{"compound": "W2RhIr", "space_group": "Pmmm, No. 47", "method": "r2SCAN", "interband ε2 (0.5 eV)": 17, "interband ε2 (0.75 eV)": 16, "interband ε2 (1 eV)": 24, "interband ε2 (1.25 eV)": 28, "interband ε2 (1.5 eV)": 33, "interband ε2 (2 eV)": 34}